[DFT (r2SCAN)] Ca3TeO6 (P21/c), (010) surface, ending in O over O and CaO, from the bulk band edges: surface ionization potential (IP) = 6.95 eV